Computed values

* TaNb2C2 (P4/mbm): r2SCAN+SOC ΔEf -0.28 eV per atom
* Tb7CoI12 (R-3): HSE06 (remark: 4f levels left out) calculated energy band gap 0.62 eV